hybrid DFT (HSE06) run on Ca2Ag5F12 in P-1, triclinic finished: largest magnitude of the magnetisation integrated over one Ag-centred atomic sphere = 0.59 μ_B, largest magnitude of the magnetisation integrated over one F-centred atomic sphere = 0.12 μ_B
hybrid DFT (HSE06) run on Fe4OF6 in P42/nmc, tetragonal finished: largest magnitude of the magnetisation integrated over one Fe-centred atomic sphere = 3.46 μ_B
hybrid DFT (HSE06) run on CsCuPS4 in I4/mcm, tetragonal finished: largest magnitude of the magnetisation integrated over one Cu-centred atomic sphere = 0.46 μ_B
hybrid DFT (HSE06) run on Ba5IrBr5 in C2/m, monoclinic finished: largest magnitude of the magnetisation integrated over one Ir-centred atomic sphere = 0.20 μ_B